Formula  Symmetry  Method  V_zz(Te) [×10²¹ V/m²]  Asymmetry parameter of the electric field gradient at Te
AgInTe2  P-4m2  r²SCAN+rVV10  -29.0  0.63